Simulation summary

Compound & Symmetry & Functional & Result \\
\hline
tetradymite-type Sb$_{2}$Te$_{2}$Se & - & rVV10 & unit cell volume (hexagonal axes, Z = 3) 488.4 Å³ \\
BaAl$_{2}$TeBr$_{6}$ & P1 & r2SCAN+rVV10 & unit-cell volume (Z = 1) 350.7 Å³; volume per atom 35.07 Å³ \\
SrCd$_{2}$Br$_{6}$ & Pbcn & rev-vdW-DF2 & conventional cell volume (Z = 4) 1084 Å³ \\
Ca3AlN & Pm-3m & r2SCAN meta-GGA & cell volume V (5 atoms) 117.2 Å³ \\
Ca$_{6}$SnSiNF & F$\bar{4}$3m & r2SCAN+SOC & unit-cell volume (40 atoms) 900.0 Å³ \\
Pb$_{2}$Zn$_{3}$STe$_{4}$ & R3m & DFT (PBEsol) & cell volume (hexagonal axes) 945.8 Å³; number of formula units Z 3 \\
MgScTi$_{2}$O$_{6}$ & R3 & r2SCAN+rVV10 & unit-cell volume (hexagonal axes, 30 atoms) 315.6 Å³; volume per atom 10.52 Å³ \\
Sn2BiSbSe5 & Cmc21 & PET-OMAD-S (machine-learned potential) & conventional cell volume 1010 Å³; number of formula units Z 4; volume per atom 28.05 Å³ \\